Computed values

When TlMnSbS3 [P2_1/m] is calculated with hybrid DFT (HSE06), the calculated E_g^dir is 1.96 eV and the calculated SOC-corrected band gap is 1.85 eV. We ran r²SCAN+rVV10 on IrF5 [C2/c] and found that its calculated E_g^dir is 0.44 eV and its calculated SOC-corrected band gap is 0.47 eV. We ran DFT (r2SCAN) on Dy(HCO2)3 [R3m] (remark: 4f levels left out) and found that its calculated E_g^dir is 4.55 eV. We ran r²SCAN+U on Mo2Si4O7(PO4)4 [P-1] and found that its calculated E_g^dir is 2.88 eV. We ran hybrid DFT (HSE06) on C15H15N5O4 [P-1] and found that its calculated E_g^dir is 2.12 eV and its calculated SOC-corrected band gap is 2.08 eV. We ran hybrid DFT (HSE06) on poitevinite (CuSO4·H2O) and found that its calculated E_g^dir is 4.23 eV. We ran hybrid DFT (HSE06) on ordered In0.5Al0.5As [R3m] and found that its calculated E_g^dir is 1.32 eV, its ρ_calc is 4.74 g/cc and its energy relative to competing phases is 27 meV atom⁻¹. We ran hybrid DFT (HSE06) on SiSe2 [I-42d] and found that its calculated E_g^dir is 3.33 eV and its calculated SOC-corrected band gap is 3.23 eV. Measurements on SiSe2 (phase not stated) find a band gap of 2.4 eV. When CdBeSe2 [P-4m2] is calculated with DFT (r2SCAN), the calculated E_g^dir is 2.04 eV. We ran r²SCAN+rVV10 on Tl2MgHgCl6 [P2_1/c] and found that its calculated E_g^dir is 2.46 eV and its calculated SOC-corrected band gap is 2.31 eV. When C24H18N6O2 [P-1] is calculated with hybrid DFT (HSE06), the calculated E_g^dir is 2.61 eV and the calculated SOC-corrected band gap is 2.47 eV. When AgHgCl4 [P2_1/c] is calculated with r²SCAN+rVV10, the calculated E_g^dir is 0.70 eV and the calculated SOC-corrected band gap is 0.36 eV. We ran hybrid DFT (HSE06) on CaHgI4 [P2/m] and found that its calculated E_g^dir is 2.37 eV, its calculated SOC-corrected band gap is 1.89 eV and its calculated minimum direct band gap with spin-orbit coupling is 2.15 eV. When B4 MgSe is calculated with hybrid DFT (HSE06), the calculated E_g^dir is 3.63 eV. As measured, MgSe (zinc blende, F-43m) has a band gap of 4.05 eV (300 K). We ran hybrid DFT (HSE06) on NaCa2RuO6 [P2_1/c] and found that its calculated E_g^dir is 1.20 eV. We ran hybrid DFT (HSE06) on Sm3BeCrS7 [P6_3] (remark: 4f levels left out) and found that its calculated E_g^dir is 2.11 eV.